DFT results

Fd-3m MgAl2O4(100) on Pca21 CoAsS(010) was studied in r²SCAN+rVV10 with HSE06 band edges, where its hole barrier from the film into the substrate equals -3.05 eV and its electron barrier from the substrate into the film equals 2.44 eV.
Fm-3m Rb2PtCl6(110) on Pmn21 Ag3PS4(100) was studied in r²SCAN+rVV10 with HSE06 band edges, where its hole barrier from the film into the substrate equals -2.11 eV and its electron barrier from the substrate into the film equals -1.39 eV.
I-42d CuGaTe2(110) on F-43m InAs(110) was studied in r²SCAN+rVV10 with dielectric-dependent hybrid r²SCAN band edges, where its hole barrier from the film into the substrate equals 0.32 eV.
P4/nmm SrHBr(001) on Pnma Sb2Se3(100) was studied in r²SCAN+rVV10 with HSE06 band edges, where its hole barrier from the film into the substrate equals -1.40 eV and its electron barrier from the substrate into the film equals 2.04 eV.
C2/c Y2GeO5(10-1) on F-43m InSb(100) was studied in r²SCAN+rVV10 with HSE06 band edges, where its hole barrier from the film into the substrate equals -3.93 eV and its electron barrier from the substrate into the film equals 1.84 eV.
Within r²SCAN+rVV10 with HSE06 band edges, Pnma ThS2(001) on Cmc21 Ag2GeS3(100) is found to have a hole barrier from the film into the substrate of -0.0939 eV and an electron barrier from the substrate into the film of -0.0667 eV.
Within r²SCAN+rVV10 with HSE06 band edges, P4/mbm KAlF4(001) on P41212 TeO2(100) is found to have a hole barrier from the film into the substrate of -2.43 eV and an electron barrier from the substrate into the film of 3.15 eV.
P-4m2 Si3Ge(112) [diamond structure (110)] on P-4m2 InGaP2(112) [zincblende (110)] was studied in r²SCAN+rVV10 with HSE06 band edges (remark: not checked against measurements), where its hole barrier from the film into the substrate equals 0.37 eV and its electron barrier from the substrate into the film equals -0.58 eV.
P-3m1 Li2CeP2(0001) on F-43m InP(111)B was studied in r²SCAN+rVV10 with HSE06 band edges, where its hole barrier from the film into the substrate equals -0.860 eV and its electron barrier from the substrate into the film equals -0.807 eV.
F-43m LiZnN(110) on F-43m AlP(110) was studied in r²SCAN+rVV10 with HSE06 band edges, where its hole barrier from the film into the substrate equals 0.0667 eV and its electron barrier from the substrate into the film equals -0.300 eV.
Pna21 ZnGeN2(010) on Fm-3m Ba2MgWO6(111) was studied in r²SCAN+rVV10 with HSE06 band edges, where its hole barrier from the film into the substrate equals 1.38 eV and its electron barrier from the substrate into the film equals 0.359 eV.
Within r²SCAN+rVV10 with HSE06 band edges, R-3c Ga2O3(01-12) on P2/c ScNbO4(010) is found to have a hole barrier from the film into the substrate of 0.67 eV and an electron barrier from the substrate into the film of 0.17 eV.
Within r²SCAN+rVV10 with HSE06 band edges, C2/m Gd3BiO3(20-1) on Fm-3m CaF2(111) (remark: 4f levels left out) is found to have a hole barrier from the film into the substrate of 8.42 eV and an electron barrier from the substrate into the film of -0.46 eV.
Within r²SCAN+rVV10 with HSE06 band edges, Pnnm InS(010) on P-4m2 InGaAs2(100) [zincblende (110)] is found to have a hole barrier from the film into the substrate of -0.63 eV and an electron barrier from the substrate into the film of 0.70 eV.
I-42d ZnSnP2(110) on P-4m2 AlGaAs2(100) [zincblende (110)] was studied in r²SCAN+rVV10 with HSE06 band edges, where its hole barrier from the film into the substrate equals -0.101 eV and its electron barrier from the substrate into the film equals -0.134 eV.
Within HSE, F-43m BeTe(110) on F-43m SiGe(110) (remark: not checked against measurements) is found to have a hole barrier from the film into the substrate of -0.68 eV and an electron barrier from the substrate into the film of 0.68 eV.
Within r²SCAN+rVV10 with HSE06 band edges, P63/mmc InSe(0001) on R-3c Al2O3(0001) is found to have a hole barrier from the film into the substrate of 1.59 eV and an electron barrier from the substrate into the film of -5.48 eV.
Within r²SCAN+rVV10 with HSE06 band edges, F-43m AlAs(110) on P-3m1 HfS2(0001) is found to have a hole barrier from the film into the substrate of 0.93 eV and an electron barrier from the substrate into the film of 1.06 eV.
P4/nmm BiOI(001) on P4/nmm LaSF(001), lattice match 2 was studied in r²SCAN+rVV10 with HSE06 band edges, where its hole barrier from the film into the substrate equals -0.0892 eV and its electron barrier from the substrate into the film equals -0.431 eV.
Within r²SCAN+rVV10 with HSE06 band edges, Fm-3m LiCl(100) on R-3m RbLuSe2(0001) is found to have a hole barrier from the film into the substrate of -6.05 eV and an electron barrier from the substrate into the film of -0.810 eV.
Within r²SCAN+rVV10 with HSE06 band edges, C2/c Nb2O5(001) on Pm-3m ScF3(110) is found to have a hole barrier from the film into the substrate of 2.19 eV and an electron barrier from the substrate into the film of -2.50 eV.
Within r²SCAN+rVV10 with HSE06 band edges, I-4 ZnGa2Te4(100) on F-43m ScNiBi(100) is found to have a hole barrier from the film into the substrate of -0.647 eV and an electron barrier from the substrate into the film of 0.687 eV.
Pnma CaTiO3(001) on F-43m AlP(110) was studied in r²SCAN+rVV10 with HSE06 band edges, where its hole barrier from the film into the substrate equals -3.28 eV and its electron barrier from the substrate into the film equals -1.62 eV.
F-43m BP(110) on Pnma LaInO3(100) was studied in r²SCAN+rVV10 with HSE06 band edges, where its hole barrier from the film into the substrate equals 1.92 eV and its electron barrier from the substrate into the film equals -0.477 eV.